Formula & Space group & Method & Result \\
\hline
rubidium gold fluoride (Rb2AuF) & No. 166 & r²SCAN-L & cell volume V (hexagonal axes) 364.3 Å³; number of formula units Z 3 \\
InSnBi intermetallic & No. 215 & PBEsol & cell volume V (12 atoms) 372.9 Å³; volume per atom 31.08 Å³ \\
Sr2Au2PAs & No. 187 & rSCAN & cell volume V 144.8 Å³; number of atoms in the cell 6 \\
Ba5Si2N6 & P212121 & r²SCAN & cell volume V (52 atoms) 980.7 Å³ \\
actinium magnesium silver phosphide (AcMgAgP2) & No. 156 & r²SCAN & cell volume V 117.3 Å³; number of formula units Z 1 \\
PdCd2Ga intermetallic & No. 69 & PBEsol & cell volume V 560.8 Å³; number of atoms in the cell 32 \\
Zr2Ru intermetallic & No. 164 & r²SCAN-L & cell volume V (6 atoms) 113.8 Å³; volume per atom 18.97 Å³ \\
Mg11In13 intermetallic & No. 65 & r²SCAN & cell volume V (Z = 2) 1104 Å³ \\
strontium calcium nickel oxide (Sr3CaNi2O6) & No. 8 & PBE+U & cell volume V 345.4 Å³; number of formula units Z 2; volume per atom 14.39 Å³ \\
AuSbS3 & No. 57 & r²SCAN+rVV10 & cell volume V 453.0 Å³; number of formula units Z 4 \\
BiSeCl & P63mc & vdW-DF-cx & cell volume V (6 atoms) 176.5 Å³ \\
Ba2ZnAsSb & No. 36 & r²SCAN & cell volume V 691.9 Å³; number of atoms in the cell 20; volume per atom 34.60 Å³ \\
scandium telluride (Sc2Te3) & No. 166 & r²SCAN+rVV10 & cell volume V (hexagonal axes, 15 atoms) 449.4 Å³ \\
yttrium actinium palladium selenide (YAcPdSe3) & No. 63 & r²SCAN & cell volume V (Z = 4) 591.4 Å³; volume per atom 24.64 Å³ \\
SrCa3Mg2Ir2O12 & No. 201 & r²SCAN & cell volume V 468.4 Å³; number of atoms in the cell 40 \\
Ba2CdZnO2Te2 & No. 156 & r²SCAN+rVV10 & cell volume V 213.2 Å³; number of formula units Z 1; volume per atom 26.65 Å³ \\